formula	space group	theory	remark	result
CoAlCr2N4	R-3m	DFT-r2SCAN	-	volume of the conventional unit cell (hexagonal axes, 24 atoms) 203.5 Å³; volume per atom 8.480 Å³
B1 scandium monoantimonide	-	DFT-r2SCAN	-	volume of the conventional unit cell (Z = 4) 203.5 Å³
NbRu2Pt	Fm-3m	RPBE	-	volume of the conventional unit cell 249.9 Å³; number of formula units Z 4; volume per atom 15.62 Å³
rokühnite (H4FeO2Cl2)	-	rSCAN	doubtful: it relaxed to a cell whose proportions differ from the given one's by over 8%	volume of the conventional unit cell 214.6 Å³; number of atoms in the cell 18
SbO(PO4)	P212121	DFT-r2SCAN	-	volume of the conventional unit cell 372.1 Å³; number of formula units Z 4
ZrFeP	Pnma	DFT-r2SCAN	-	volume of the conventional unit cell 165.7 Å³; number of formula units Z 4; volume per atom 13.81 Å³
Ti2SnO6	P-31m	B3LYP	-	volume of the conventional unit cell 98.46 Å³; number of formula units Z 1
Ca4Cu2S5O	C2/m	SevenNet-0 (machine-learned potential)	-	volume of the conventional unit cell (24 atoms) 469.5 Å³
cytosine monohydrate (C4H7N3O2)	-	HSE06+D3	-	volume of the conventional unit cell 573.4 Å³; number of formula units Z 4; volume per atom 8.959 Å³
AlGa2B3N3As3	P-62m	r2SCAN+rVV10	-	volume of the conventional unit cell 191.7 Å³; number of atoms in the cell 12
RaBi2O6	P-31m	DFT-r2SCAN	-	volume of the conventional unit cell 163.3 Å³; number of formula units Z 1
ZnGeSi2N4	I-4	MACE-MPA-0 (machine-learned potential)	-	volume of the conventional unit cell (16 atoms) 185.3 Å³